Calculated properties

HSE06 gives Ni5AlAs in P4/mmm a theoretical bandgap energy of 0.0 eV.
r²SCAN predicts that HoPdAl in Pnma has an ε_2^inter(3 eV) of 8.7 and an ε_2^inter(5 eV) of 7.3.
r²SCAN gives Ba2ZnSc(BO3)3 in P-1 (at T = 300 K) a lattice heat conductivity of 2.4 W/(m K), an isotopically pure lattice thermal conductivity of 2.4 W/(m K), a lattice contribution to the thermal conductivity with 100 nm grains of 1.7 W/(m K), a lattice thermal diffusivity (D_lat) of 1.1 mm²/s, a C_V/V of 2.15 MJ/(m³ K) and a heat-capacity-weighted anharmonic linewidth (% of frequency) of 2.5.
r²SCAN gives Rh4IrIn5 in P4/mmm a reflectance at 450 nm of 45 %, a reflectance at 550 nm of 47 %, a reflectance at 633 nm of 49 % and a reflectance at 650 nm of 50 %.
r2SCAN+D3 gives the (1 0 1) face of Ta3SeS8 in P2_1/m a specific surface energy of 0.3 J m-2.
r²SCAN predicts that VFeRuAl in F-43m has a 3p orbital population per Al atom (occupied states) of 2.4 and an occupied Al 3p band center relative to the Fermi level of -3.64 eV.
r2SCAN with HSE06 band edges predicts that Cd-site Li in CdCN2 in R-3m (reservoirs: phases into which the host would decompose) has a charge-state 0 formation energy (E_F at the VB maximum) of 2.03 eV and a charge-state -1 formation energy (E_F at the VB maximum) of 2.12 eV.
In the lab, WTe2 (1T', 6-layer polytype) shows a band gap of 0.06 eV (quantum spin Hall monolayer on bilayer graphene/6H-SiC, ARPES). HSE06 predicts that a sheet of WTe2 in P-6m2 (1 monolayer) has a theoretical bandgap energy of 1.5 eV.
r²SCAN gives Rb2AsSnH in P2_1/m a lattice parameter along the a axis of 6.987 Å, a lattice constant b of 4.197 Å, a c of 11.09 Å, a calculated density of 3.813 g/cm3, an average nearest-neighbor distance of 2.420 Å and a lattice parameter β (conventional cell) of 101.9 deg.
r²SCAN predicts that NiCr5S8 in P2/m (at T = 300 K) has a cubic force at classical thermal amplitudes (% of harmonic) of 16, a four-phonon percentage of the total scattering rate of heat-carrying phonons of 5 and a percentage contribution of tunneling to thermal conductivity of 4.
r²SCAN gives the (10-11) face of FeNi3 in P6_3/mmc (terminated by FeNi over 2 Ni) an outward relaxation of surface Fe atoms relative to the slab center of -0.14 Å and an outward relaxation of surface Ni atoms relative to the slab center of -0.16 Å.
r²SCAN predicts that Li3AlMo2O6(AsO4)2 in P-1 (remark: without LO-TO splitting) has a maximum zone-center phonon frequency (no LO-TO splitting) of 966 1/cm.
r²SCAN gives Hf2MnFe in P4/mmm a μ_0M_s of 0.57 T and a spin polarisation at the Fermi level of -45 %.
r²SCAN gives Ru5Pt7 in Cm a mean Bader charge on ruthenium atoms of 0.34 e and a mean Bader charge on platinum atoms of -0.24 e.
r2SCAN+rVV10 predicts that cubic La2Zr2O7 (110) covered by rhombohedral Sb (0001) (remark: this method failed a lab check: work of separation) has an ideal work of separation of 0.28 J m-2.
r2SCAN+rVV10 with HSE06 band edges predicts that hexagonal ZnO (11-20) grown on tetragonal CaGeN2 (001) has a valence band offset (ZnO relative to CaGeN2) of -0.169 eV and a conduction band offset (ZnO relative to CaGeN2) of -1.66 eV.
r²SCAN gives BaNi12B6 in R-3m (remark: without LO-TO splitting) a maximum zone-center phonon frequency (no LO-TO splitting) of 608 1/cm.
r²SCAN gives LaNiPO in P4/nmm a partial DOS of La 5d states at E_F per eV and La atom of 0.13, a partial DOS of La 4f states at E_F per eV and La atom of 0.047, a partial DOS of Ni 3d states at E_F per eV and Ni atom of 0.56, a partial DOS of P 3p states at E_F per eV and P atom of 0.47 and a partial DOS of O 2p states at E_F per eV and O atom of 0.032.
HSE06 + spin-orbit coupling predicts that holes in Ba2B10O17 in P-1 (remark: The holes are so heavy that they may hop rather than move in bands, which the calculation assumes) has a (PF/τ)_max (300 K) of 4.1 ×10¹⁰ W/(m K² s), a (PF/τ)_max (600 K) of 4.6 ×10¹⁰ W/(m K² s) and a (PF/τ)_max (900 K) of 4.5 ×10¹⁰ W/(m K² s).
r²SCAN predicts that Mn2Pt8P in P4/mmm has a d_NN(Pt–P) of 2.43 Å, a d_NN(Mn–Pt) of 2.76 Å and a shortest Pt–Pt bond length of 2.76 Å.
r2SCAN+rVV10 gives Bi2GeTe4 in R-3m a 11 component of the elastic stiffness tensor in Voigt notation of 78.4 GPa, a 12 component of the elastic stiffness tensor in Voigt notation of 17.4 GPa, a 13 component of the elastic stiffness tensor in Voigt notation of 19.3 GPa, a 33 component of the elastic stiffness tensor in Voigt notation of 37.7 GPa, a 44 component of the elastic stiffness tensor in Voigt notation of 23.6 GPa and a 14 component of the elastic stiffness tensor in Voigt notation of 11.5 GPa.
r²SCAN gives Hf2ZrPt2 in P4/mbm a main component V_zz of the EFG tensor at Zr of 9.26 ×10²¹ V/m² and a η of the EFG at Zr of 0.00.
r²SCAN predicts that NiPd2Al3 in P4/mmm has a wavelength of the reflectance dip of 530 nm and a dip reflectance of 26 %.
r2SCAN+rVV10 predicts that CrZr3Te8 in R-3m has a mean Bader charge on chromium atoms of 1.00 e, a mean Bader charge on zirconium atoms of 1.75 e and a mean Bader charge on tellurium atoms of -0.78 e.